Task: estimate the r²SCAN result for Sr3Cu2Fe2O5S2 (I4/mmm).
Answer: pressure dependence ∂νi/∂P of the highest-frequency vibration 6.1 cm-1/GPa, Grüneisen constant of the highest-frequency vibration 0.85, lowest Grüneisen parameter among modes from 50 cm-1 upward 0.51 and K0 102 GPa

Task: estimate the r²SCAN result for ZrNi4Ag (F-43m).
Answer: bulk modulus K 189 GPa

Task: estimate the GGA-PBEsol result for CdZr3N (Cmcm).
Answer: calculated energy gap 0.00 eV

Q: What does r²SCAN give for Sc8PtGa2 (C2/m)?
A: The single-crystal elastic constant C44 is 60.0 GPa, the single-crystal elastic constant C55 is 23.6 GPa, the single-crystal elastic constant C66 is 47.7 GPa, the single-crystal elastic constant C15 is 4.0 GPa, the single-crystal elastic constant C25 is -0.1 GPa and the single-crystal elastic constant C35 is -8.1 GPa.

Task: estimate the HSE06 with spin–orbit coupling result for Cu2HgGeTeSe3 (Cm).
Answer: 300 K intrinsic carrier concentration 1.3e+15 cm⁻³, 600 K intrinsic carrier concentration 2.1e+17 cm⁻³ and 900 K intrinsic carrier concentration 1.8e+18 cm⁻³

Task: estimate the GGA-PBEsol result for IrAuIn2 (Pmmm) (remark: without LO-TO splitting).
Answer: ω_max(Γ) 164 cm⁻¹

Q: What does r²SCAN give for Nb6NiCu (Pm-3)?
A: The bulk modulus K is 185 GPa.

In experiments on WSi2 (I4/mmm), the formation enthalpy is -0.318 eV/atom (C11 tetragonal).
Task: estimate the r²SCAN+D3 result for tetragonal WSi2 (I4/mmm).
Answer: E_f -0.38 eV per atom

Q: What does r²SCAN+U give for Sr3Fe2O5 (Immm) (remark: without LO-TO splitting)?
A: The ω_max(Γ) is 567 cm⁻¹.

Task: estimate the r²SCAN result for TiZrO4 (C2/m) (+3% uniaxial strain along [001], other dimensions held).
Answer: nearest-neighbor distance averaged over all atoms 1.925 Å, minimum first-shell distance around Ti 1.842 Å and first-shell Ti bond distance (max.) 2.265 Å

Task: estimate the r²SCAN result for TlInW2O8 (C2/c).
Answer: Vzz at the W nucleus 20.5 ×10²¹ V/m² and W quadrupolar asymmetry parameter ηQ 0.72

Task: estimate the r²SCAN result for KGaSi3O8 (P-1).
Answer: energy above hull (E_hull) 0.0 meV per atom, cohesive energy (E_coh) 5.90 eV per atom and theoretical density 2.87 g/cm³

Task: estimate the r²SCAN result for Sc2InAl3N6 (P-3m1) ((0001) in-plane biaxial strain of +0.8%) (remark: without LO-TO splitting).
Answer: ω_max(Γ) 747 cm⁻¹

Q: What does r²SCAN+U give for the (010) double perovskite Y2NiMnO6 surface (O-terminated, with O and Y beneath)?
A: The E_surf is 1.63 J/m^2.

Q: What does r²SCAN+rVV10 give for C26H34Cl2N6O4 (P-1)?
A: The electron m* at 6° relative to the a axis is 24 m_0 and the electron effective mass at 13° from the b axis is 38 m_0.

Q: What does r²SCAN give for CoB (P6_3/mmc)?
A: The electronic density of states near the Fermi level (within about 0.2 eV) is 0.183 states/eV per atom, the mean Fermi velocity ⟨vF⟩ is 5.499 10⁵ m/s, the GH is 151.1 GPa, the VRH-averaged elastic modulus E is 388.4 GPa, the elastic modulus C11 is 490.0 GPa and the elastic modulus C12 is 200.0 GPa.